Computed values

According to r²SCAN with HSE06 band edges, Tb on Na's site in NaSn2(PO4)3 (R-3c) (in the growth that favours it most) (remark: further charges may be stable) has an energy of defect formation with the Fermi level at the gap centre of 1.47 eV.

According to r²SCAN with HSE06 band edges, a substitutional Pb impurity at the Zr site in m-ZrO2 (growth conditions giving the lowest defect formation energy) (remark: further charges may be stable) has an energy of defect formation with the Fermi level at the gap centre of 1.25 eV.

According to r²SCAN+rVV10 with HSE06 band edges, N on Se's site in chalcopyrite AgGaSe2 (I-42d) (in the growth that favours it most) (remark: further charges may be stable) has an energy of defect formation with the Fermi level at the gap centre of 2.41 eV.

According to r²SCAN with HSE06 band edges, a substitutional Li impurity at the Sr site in Sr2TaN3 (Cmc2_1) (growth conditions giving the lowest defect formation energy) (remark: further charges may be stable) has an energy of defect formation with the Fermi level at the gap centre of 1.50 eV.

According to r²SCAN+rVV10 with HSE06 band edges, the Sn vacancy in Sn2O3 (R-3) (6c site (0, 0, 0.11), most favorable growth conditions for this defect) (remark: further charges may be stable) has an energy of defect formation with the Fermi level at the gap centre of 2.23 eV.

According to r²SCAN with HSE06 band edges, the Y vacancy in 2H-YCuO2 (P6_3/mmc) (growth conditions giving the lowest defect formation energy) (remark: further charges may be stable) has an energy of defect formation with the Fermi level at the gap centre of 1.97 eV.

At the r²SCAN+rVV10 with HSE06 band edges level, Tb on Tl's site in Rb3Tl2I5 (C2/m) (in the growth that favours it most) (remark: further charges may be stable) shows an energy of defect formation with the Fermi level at the gap centre of 0.62 eV.

At the r²SCAN with HSE06 band edges level, an O interstitial in β-La2WO6 (growth conditions giving the lowest defect formation energy) (remark: further charges may be stable) shows an energy of defect formation with the Fermi level at the gap centre of 1.84 eV.

At the r²SCAN+rVV10 with HSE06 band edges level, a substitutional Li impurity at the Mg site in ordered Mg0.25Cd0.75S (P-43m) (growth conditions giving the lowest defect formation energy) shows an energy of defect formation with the Fermi level at the gap centre of 0.36 eV.

At the r²SCAN with HSE06 band edges level, a substitutional Fe impurity at the Sb site in CdSbS2Cl (Pnma) (growth conditions giving the lowest defect formation energy) (remark: further charges may be stable) shows an energy of defect formation with the Fermi level at the gap centre of 1.09 eV.

According to r²SCAN with HSE06 band edges, a Zn antisite on the Mg site in ordered Mg0.75Cd0.125Zn0.125O (P4/mmm) (1b position, fractional coordinates 0, 0, 0.5, optimal growth conditions for forming the defect) has an energy of defect formation with the Fermi level at the gap centre of 0.21 eV.

According to r²SCAN with HSE06 band edges, a Se antisite on the S site in ordered CuAlSe0.5S1.5 (C2) (4c site (0.25, 0.27, 0.74), most favorable growth conditions for this defect) has an energy of defect formation with the Fermi level at the gap centre of 0.02 eV.

At the r²SCAN with HSE06 band edges level, a substitutional N impurity at the Se site in chalcopyrite CuGaSe2 (growth conditions giving the lowest defect formation energy) shows an energy of defect formation with the Fermi level at the gap centre of 1.89 eV.

At the r²SCAN with HSE06 band edges level, a substitutional Pm impurity at the Zr site in Fr2ZrW3O12 (C2) (growth conditions giving the lowest defect formation energy) shows an energy of defect formation with the Fermi level at the gap centre of 1.35 eV.

According to r²SCAN+rVV10 with HSE06 band edges, a substitutional P impurity at the S site in BaTeS3 (Pnma) (position 8d, fractional coordinates 0.12, 0.51, 0.84, growth limit with the lowest E_form for this defect) has an energy of defect formation with the Fermi level at the gap centre of 3.47 eV.

According to r²SCAN+rVV10 with HSE06 band edges, a substitutional N impurity at the Te site in Mg3TeSe2 (Cc) (growth conditions giving the lowest defect formation energy) (remark: further charges may be stable) has an energy of defect formation with the Fermi level at the gap centre of 1.64 eV.

According to r²SCAN+rVV10 with HSE06 band edges, a substitutional Al impurity at the Zn site in ordered Cd0.8Zn0.2Te (R3m) (growth conditions giving the lowest defect formation energy) has an energy of defect formation with the Fermi level at the gap centre of -0.02 eV.

According to r²SCAN with HSE06 band edges, N on S's site in BaCuSF (P4/nmm) (in the growth that favours it most) has an energy of defect formation with the Fermi level at the gap centre of 3.63 eV.

At the r²SCAN+rVV10 with HSE06 band edges level, a substitutional F impurity at the Se site in Ba2InSbSe5 (Cmc2_1) (Wyckoff site 4a, (x, y, z) = (0, 0.28, 0.03), atomic chemical potentials minimizing the defect formation energy) (remark: By its imaginary polar vibration the perfect crystal would distort at 0 K, and these numbers are for the undistorted form) shows an energy of defect formation with the Fermi level at the gap centre of 0.83 eV.

At the r²SCAN+rVV10 with HSE06 band edges level, a Cu antisite on the Tl site in Tl3Cu3Ta2S8 (C2) (Wyckoff site 2a, (x, y, z) = (0, 0, 0), atomic chemical potentials minimizing the defect formation energy) shows an energy of defect formation with the Fermi level at the gap centre of 0.94 eV.

According to r²SCAN+rVV10 with HSE06 band edges, a substitutional Mg impurity at the Y site in YSc2In3Se6 (C2/m) (growth conditions giving the lowest defect formation energy) has an energy of defect formation with the Fermi level at the gap centre of -0.21 eV.

According to r²SCAN with HSE06 band edges, interstitial H in FeSe2 (Pa-3) (in the growth that favours it most) has an energy of defect formation with the Fermi level at the gap centre of 1.11 eV.

According to r²SCAN with HSE06 band edges, the O vacancy in La2OSeF2 (R-3m) (growth conditions giving the lowest defect formation energy) (remark: further charges may be stable) has an energy of defect formation with the Fermi level at the gap centre of 0.03 eV.

According to r²SCAN with HSE06 band edges, a substitutional P impurity at the Si site in Cu3Ga3SiSe8 (P-4) (growth conditions giving the lowest defect formation energy) has an energy of defect formation with the Fermi level at the gap centre of 0.80 eV.